First-principles data

| formula | space group | method | result |
|---|---|---|---|
| CaCoIr | Imma | DFT (r2SCAN) | distance between the nearest cobalt and iridium atoms 2.59 angstrom; distance between the nearest calcium and iridium atoms 2.97 angstrom |
| RbRaNbS₄ | P2₁/m, No. 11 | r²SCAN+rVV10 | distance between the nearest niobium and sulfur atoms 2.26 angstrom; distance between the nearest radium and sulfur atoms 3.23 angstrom; distance between the nearest rubidium and sulfur atoms 3.37 angstrom |
| Ca₂TiGeO₆ | P4/mmm, No. 123 | DFT (r2SCAN) | distance between the nearest germanium and oxygen atoms 1.85 angstrom; distance between the nearest titanium and oxygen atoms 1.91 angstrom; distance between the nearest calcium and oxygen atoms 2.67 angstrom |
| MnFe₂Co₃Sn₆ | P2/m, No. 10 | DFT (r2SCAN) | distance between the nearest iron and cobalt atoms 2.55 angstrom; distance between the nearest manganese and cobalt atoms 2.59 angstrom; distance between the nearest iron and tin atoms 2.61 angstrom; distance between the nearest cobalt and tin atoms 2.62 angstrom |
| Mo₆Mn₆P₇ | P6̄, No. 174 | DFT (r2SCAN) | distance between the nearest manganese and phosphorus atoms 2.31 angstrom; distance between the nearest molybdenum and phosphorus atoms 2.43 angstrom |
| Rb₂B₁₀O₁₄(OH)₄·H₂O | P1̄, No. 2 | DFT (r2SCAN) | distance between the nearest hydrogen and oxygen atoms 0.97 angstrom; distance between the nearest boron and oxygen atoms 1.34 angstrom; distance between the nearest rubidium and oxygen atoms 2.76 angstrom |
| HoHTe | P6̄m2, No. 187 | DFT (r2SCAN) | distance between the nearest holmium and hydrogen atoms 2.29 angstrom; distance between the nearest holmium and tellurium atoms 3.11 angstrom |
| ScNbPt6 | P4/mmm | DFT (r2SCAN) | distance between the nearest niobium and platinum atoms 2.78 angstrom; minimum Pt–Pt interatomic distance 2.78 angstrom; distance between the nearest scandium and platinum atoms 2.81 angstrom |